Calculated properties

CdS (110) [F-43m] with an Y3TaO7 (100) [C2221] overlayer by r2SCAN+rVV10 -> work of separation 0.947 J m⁻², d_min (film–substrate) 2.21 angstrom, potential step due to the interface dipole -1.66 eV
Ag2BiIO6 (R-3, rhombohedral) by r2SCAN+rVV10 -> V/N 13.4 A^3/atom
CuFe2Ti3(PO4)6 (P1, triclinic) by r2SCAN+U -> V/N 12.2 A^3/atom
ZrPd2 (I4/mmm, tetragonal) by r²SCAN -> heat of formation -0.79 eV/atom
SrMgPF (P4/nmm, tetragonal) by r²SCAN -> heat of formation -2.30 eV/atom
Fe2CoNi8 (C2/m, monoclinic) by GGA-PBEsol -> lattice parameter a 12.53 angstrom, lattice parameter b 3.469 angstrom, c lattice constant 5.516 angstrom, crystallographic density Dx 9.198 g/cm^3, ⟨dNN⟩ 2.444 angstrom, conventional unit-cell parameter β 105.4 deg
CaTiAs (P4/nmm) by r²SCAN -> Ti 3d orbital occupancy per atom 3.1, occupied Ti 3d band centre relative to EF -1.32 eV, As 4s orbital occupancy per atom 1.7, occupied As 4s band centre relative to EF -11.45 eV, As 4p orbital occupancy per atom 4.5, occupied As 4p band centre relative to EF -3.47 eV
MgMn6(PO4)6 (P1, triclinic) by r2SCAN+U -> net magnetization 0.00 μB per atom